Calculated properties

Task: estimate the DFT (r2SCAN) result for Ca2Ir3AgGe4 (P-4m2).
Answer: unscreened intraband plasma energy 4.11 eV, minimum unscreened ħω_p over polarizations 3.09 eV, energy of the lowest plasmon mode 16.63 eV, plasmonic quality factor −ε1/ε2 at 633 nm 1.1, solar absorptance of an opaque sample 35 % and T_vis of a 10 nm film 40 %

Q: What does r2SCAN+rVV10 give for cubic Sr6Si2ON (Fm-3m, #225)?
A: The unscreened intraband plasma energy is 2.30 eV, the energy of the lowest plasmon mode is 5.71 eV, the solar absorptance of an opaque sample is 72 %, the T_vis of a 10 nm film is 60 % and the ⟨ε2^inter⟩ (800–2500 nm) is 2.9.

Q: What does DFT (r2SCAN) give for monoclinic Ru5NiNb6 (C2/m, #12)?
A: The unscreened intraband plasma energy is 3.32 eV, the minimum unscreened ħω_p over polarizations is 2.95 eV, the energy of the lowest plasmon mode is 12.29 eV, the solar absorptance of an opaque sample is 36 %, the T_vis of a 10 nm film is 12 % and the hyperbolic spectral bandwidth Δ(ħω) is 0.00 eV.

Q: What does DFT (r2SCAN) give for tetragonal MgY4Se5 (I4/m, #87)?
A: The unscreened intraband plasma energy is 3.92 eV, the minimum unscreened ħω_p over polarizations is 3.36 eV, the energy of the lowest plasmon mode is 2.48 eV, the optical transparency window width ΔE above the plasmon is 0.23 eV, the plasmonic quality factor −ε1/ε2 at 633 nm is 1.2 and the solar absorptance of an opaque sample is 41 %.

Task: estimate the DFT (r2SCAN) result for tetragonal CuMnHf2 (P4/mmm, #123).
Answer: unscreened intraband plasma energy 4.37 eV, minimum unscreened ħω_p over polarizations 3.13 eV, energy of the lowest plasmon mode 17.13 eV, solar absorptance of an opaque sample 43 %, T_vis of a 10 nm film 32 % and hyperbolic spectral bandwidth Δ(ħω) 0.00 eV

Q: What does r2SCAN+rVV10 give for Y4BiTe2Se (P2/m)?
A: The unscreened intraband plasma energy is 3.46 eV, the minimum unscreened ħω_p over polarizations is 3.01 eV, the energy of the lowest plasmon mode is 15.69 eV, the solar absorptance of an opaque sample is 56 %, the T_vis of a 10 nm film is 57 % and the hyperbolic spectral bandwidth Δ(ħω) is 0.00 eV.

Q: What does DFT (r2SCAN) give for monoclinic Au5Zr (C2/m, #12)?
A: The unscreened intraband plasma energy is 4.76 eV, the minimum unscreened ħω_p over polarizations is 4.17 eV, the energy of the lowest plasmon mode is 10.69 eV, the solar absorptance of an opaque sample is 44 %, the T_vis of a 10 nm film is 29 % and the hyperbolic spectral bandwidth Δ(ħω) is 0.00 eV.

Task: estimate the DFT (r2SCAN) result for monoclinic Nb8Hf (C2/m, #12).
Answer: unscreened intraband plasma energy 5.71 eV, minimum unscreened ħω_p over polarizations 4.87 eV, energy of the lowest plasmon mode 10.31 eV, plasmonic quality factor −ε1/ε2 at 633 nm 0.31, solar absorptance of an opaque sample 31 % and T_vis of a 10 nm film 25 %

Task: estimate the DFT (r2SCAN) result for monoclinic In3Cu2Sr3 (C2/m, #12).
Answer: unscreened intraband plasma energy 4.00 eV, minimum unscreened ħω_p over polarizations 2.62 eV, energy of the lowest plasmon mode 10.44 eV, plasmonic quality factor −ε1/ε2 at 633 nm 0.57, solar absorptance of an opaque sample 35 % and T_vis of a 10 nm film 37 %

Task: estimate the DFT (r2SCAN) result for Nb2Ru5SiB2 (P4/mbm).
Answer: unscreened intraband plasma energy 3.45 eV, minimum unscreened ħω_p over polarizations 1.80 eV, solar absorptance of an opaque sample 47 %, T_vis of a 10 nm film 15 %, hyperbolic spectral bandwidth Δ(ħω) 0.01 eV and ⟨ε2^inter⟩ (800–2500 nm) 15

Q: What does r2SCAN+rVV10 give for orthorhombic Bi2Sn5Y3 (Cmmm, #65)?
A: The unscreened intraband plasma energy is 4.30 eV, the minimum unscreened ħω_p over polarizations is 2.75 eV, the energy of the lowest plasmon mode is 13.77 eV, the plasmonic quality factor −ε1/ε2 at 633 nm is 0.38, the solar absorptance of an opaque sample is 31 % and the T_vis of a 10 nm film is 18 %.

Q: What does DFT (r2SCAN) give for cubic Fe2MnMo (F-43m, #216)?
A: The unscreened intraband plasma energy is 4.66 eV, the energy of the lowest plasmon mode is 9.91 eV, the solar absorptance of an opaque sample is 38 %, the T_vis of a 10 nm film is 15 % and the ⟨ε2^inter⟩ (800–2500 nm) is 44.

Task: estimate the DFT (r2SCAN) result for orthorhombic Pd2SrGe (Pmmn, #59).
Answer: unscreened intraband plasma energy 4.31 eV, minimum unscreened ħω_p over polarizations 1.25 eV, energy of the lowest plasmon mode 11.68 eV, plasmonic quality factor −ε1/ε2 at 633 nm 0.03, solar absorptance of an opaque sample 43 % and T_vis of a 10 nm film 36 %

Q: What does DFT (r2SCAN) give for La2Ni4SbAs3 (P-4m2)?
A: The unscreened intraband plasma energy is 3.51 eV, the minimum unscreened ħω_p over polarizations is 2.87 eV, the energy of the lowest plasmon mode is 15.56 eV, the solar absorptance of an opaque sample is 48 %, the T_vis of a 10 nm film is 29 % and the hyperbolic spectral bandwidth Δ(ħω) is 0.00 eV.

Q: What does DFT (r2SCAN) give for rhombohedral Zn2Au4MgLa (R-3m, #166)?
A: The unscreened intraband plasma energy is 5.54 eV, the minimum unscreened ħω_p over polarizations is 3.49 eV, the energy of the lowest plasmon mode is 11.00 eV, the plasmonic quality factor −ε1/ε2 at 633 nm is 0.76, the solar absorptance of an opaque sample is 29 % and the T_vis of a 10 nm film is 27 %.

Q: What does DFT (r2SCAN) give for hexagonal InMg2 (P-62m, #189)?
A: The unscreened intraband plasma energy is 6.18 eV, the minimum unscreened ħω_p over polarizations is 5.50 eV, the energy of the lowest plasmon mode is 11.61 eV, the plasmonic quality factor −ε1/ε2 at 633 nm is 0.92, the solar absorptance of an opaque sample is 22 % and the T_vis of a 10 nm film is 11 %.

Task: estimate the DFT (r2SCAN) result for tetragonal RuLaAsO (P4/nmm, #129).
Answer: unscreened intraband plasma energy 2.53 eV, minimum unscreened ħω_p over polarizations 0.27 eV, energy of the lowest plasmon mode 13.07 eV, solar absorptance of an opaque sample 61 %, T_vis of a 10 nm film 31 % and hyperbolic spectral bandwidth Δ(ħω) 0.26 eV

Task: estimate the DFT (r2SCAN) result for tetragonal Ru5Sc3Si2 (P4/mbm, #127).
Answer: unscreened intraband plasma energy 3.48 eV, minimum unscreened ħω_p over polarizations 2.86 eV, energy of the lowest plasmon mode 20.17 eV, solar absorptance of an opaque sample 47 %, T_vis of a 10 nm film 28 % and hyperbolic spectral bandwidth Δ(ħω) 0.00 eV

Task: estimate the DFT (r2SCAN) result for cubic CuY8Se7 (Fm-3m, #225).
Answer: unscreened intraband plasma energy 3.48 eV, energy of the lowest plasmon mode 15.10 eV, plasmonic quality factor −ε1/ε2 at 633 nm 0.60, solar absorptance of an opaque sample 50 %, T_vis of a 10 nm film 66 % and ⟨ε2^inter⟩ (800–2500 nm) 23

Task: estimate the DFT (r2SCAN) result for hexagonal Co19Nd5B6 (P6/mmm, #191).
Answer: unscreened intraband plasma energy 1.90 eV, minimum unscreened ħω_p over polarizations 1.81 eV, energy of the lowest plasmon mode 14.79 eV, plasmonic quality factor −ε1/ε2 at 633 nm 0.11, solar absorptance of an opaque sample 40 % and T_vis of a 10 nm film 21 %

Task: estimate the DFT (r2SCAN) result for orthorhombic CuPd4Sc (Cmmm, #65).
Answer: unscreened intraband plasma energy 4.54 eV, minimum unscreened ħω_p over polarizations 4.15 eV, energy of the lowest plasmon mode 8.59 eV, solar absorptance of an opaque sample 41 %, T_vis of a 10 nm film 19 % and hyperbolic spectral bandwidth Δ(ħω) 0.00 eV

Task: estimate the DFT (r2SCAN) result for cubic Ni2Eu (Fd-3m, #227).
Answer: unscreened intraband plasma energy 3.11 eV, energy of the lowest plasmon mode 9.14 eV, plasmonic quality factor −ε1/ε2 at 633 nm 0.07, solar absorptance of an opaque sample 42 %, T_vis of a 10 nm film 22 % and ⟨ε2^inter⟩ (800–2500 nm) 36

Q: What does r2SCAN+rVV10 give for monoclinic PtTa2Se4S2 (C2/m, #12)?
A: The unscreened intraband plasma energy is 2.31 eV, the minimum unscreened ħω_p over polarizations is 0.32 eV, the energy of the lowest plasmon mode is 21.24 eV, the solar absorptance of an opaque sample is 65 %, the T_vis of a 10 nm film is 47 % and the hyperbolic spectral bandwidth Δ(ħω) is 0.56 eV.

Q: What does DFT (r2SCAN) give for orthorhombic Bi2AgPd2 (Immm, #71)?
A: The unscreened intraband plasma energy is 5.18 eV, the minimum unscreened ħω_p over polarizations is 4.33 eV, the energy of the lowest plasmon mode is 12.14 eV, the plasmonic quality factor −ε1/ε2 at 633 nm is 0.40, the solar absorptance of an opaque sample is 36 % and the T_vis of a 10 nm film is 25 %.